Calculated properties

1. Pr4V5Si4O22 (P-1): r²SCAN+U shifted to the HSE06 gap refractive index at long wavelengths 2.31, electronic permittivity 5.34, refractive index at 589 nm 1.86, birefringence at long wavelengths 0.547, birefringence at 589 nm 0.361, onset of direct absorption at 1 per μm 1.32 eV
2. LiAcI4 (C2/m): r²SCAN+rVV10 shifted to the HSE06 gap refractive index at long wavelengths 1.99, electronic permittivity 3.96, refractive index at 589 nm 2.06, birefringence at long wavelengths 0.063, birefringence at 589 nm 0.074, Abbe number 21